Calculated properties

DFT-HSE06 run on C10H12Br4N2Pb (space group C2/m), (110) surface, ending in PbBr2 over 2 H, from the bulk band edges finished: surface ionization energy = 6.17 eV
DFT-r2SCAN run on Na2ZnCl4 (sodium tetrachlorozincate) (space group Pnma, no. 62), (1 0 0)-oriented surface, terminated by Na over 2 Cl, from the bulk band edges finished: surface ionization energy = 7.21 eV
DFT-HSE06 run on Ca5As4P4 (space group C2/m), (110) surface, ending in P over As, from the bulk band edges finished: surface ionization energy = 5.05 eV
r2SCAN+U run on CoRb2F4 (space group I4/mmm, no. 139), (1 1 4)-oriented surface, terminated by RbF over a half-occupied layer of F and Co, from the bulk band edges finished: surface ionization energy = 5.18 eV
DFT-HSE06 run on α-strontium aluminate, (0 0 1)-oriented surface, terminated by AlO over Al, from the bulk band edges finished: surface ionization energy = 7.96 eV
r2SCAN+rVV10 run on AgInSe2 (silver indium selenide) (space group R-3m, no. 166), (10-14)-oriented surface finished: surface ionization energy = 4.96 eV
DFT-r2SCAN run on BeMgSi2P4 (space group I-4, no. 82), (1 1 0)-oriented surface, terminated by P over BeSi, from the bulk band edges finished: surface ionization energy = 6.06 eV
rVV10 run on Sn3ZrSe8 (space group P2/m, no. 10), isolated sheet, 1 layer finished: surface ionization energy = 6.16 eV
optB88-vdW run on ordered Hf0.25Zr0.25Ti0.5S2, Sn_Ti defect in a sheet, 1 in 6 finished: ionization potential = 6.48 eV
r2SCAN+U run on SnGa2NiO6 (space group R3, no. 146), (11-20)-oriented surface, terminated by O over O and O, from the bulk band edges finished: surface ionization energy = 8.16 eV
DFT-r2SCAN run on Ag2ZrSe2O6F2 (space group Cmce, no. 64), (0 1 0)-oriented surface, terminated by AgO over Se, from the bulk band edges finished: surface ionization energy = 5.11 eV
DFT-HSE06 run on CdHg2SeS2 (space group Cmc21, no. 36), (1 0 0)-oriented surface, terminated by HgS over CdSe, from the bulk band edges finished: surface ionization energy = 5.49 eV